Simulation summary

compound; space group; case; method; remark; magnetic moment per atom [μB per atom]
gamma-molybdenum monocarbide; -; -; r²SCAN+rVV10; -; 0.00
intermetallic Y₂MnCu₃Ga₄; P-4m2; -; r²SCAN; -; 0.00
intermetallic MgRh₂Bi₂; Pmmn; -; r²SCAN; -; 0.07
osmium germanide Os₂Ge₃; P-4c2; -; r²SCAN+rVV10; -; 0.00
magnesium manganese gallium germanide MgMn₆GaGe₅; Cm; -; r²SCAN; -; 0.00
ordered V₃W₀.₅Mo₀.₅; P4/mmm; -; r²SCAN; -; 0.00
dysprosium iron gallium germanide DyFe₆GaGe₅; P-6m2; -; r²SCAN; 4f moments left out; 0.00
Cd₃MnS₃Se; Amm2; +2% biaxial strain in (001), no Poisson relaxation; HSE06; -; 0.62
C14H12CuN6NiO2; C2/c; -; r²SCAN+rVV10; -; 0.03
lanthanum palladium oxide La₂PdO₄; I4₁/acd; -; HSE06; -; 0.00
Ca2AgN; Cmcm; -; GGA-PBEsol; -; 0.00
intermetallic Sr₈GaAl₂; C2/m; -; r²SCAN; -; 0.09
platinum iridium telluride PtIrTe₃; R-3m; -; r²SCAN+D4; -; 0.00
Cs4NbSbS3; R3m; -; r²SCAN+rVV10; -; 0.00
MnAl₂Po₄; I-42m; -; r²SCAN+rVV10; -; 0.00
NbAu8; I4/mmm; -; r²SCAN; -; 0.00
intermetallic FeRhIr; P3m1; -; r²SCAN; -; 0.00
calcium yttrium fluoride Ca₁₃Y₆F₄₃; R3; -; r²SCAN; -; 0.02
potassium cobalt iodide K₂CoI₄; P2₁/m; -; r²SCAN+U+rVV10; -; 0.00
NaMgPd3Hg4; P6/mmm; -; r²SCAN; -; 0.00
Ir2VSi; P4/mmm; -; r²SCAN; -; 0.00
lanthanum zinc silicide LaZnSi; Pmmm; -; r²SCAN; -; 0.06
Pb7Ti4Sn3O21; R3; -; r²SCAN; -; 0.00
thallium lead telluride Tl₂PbTe₂; R-3m; -; HSE06+D3; -; 0.00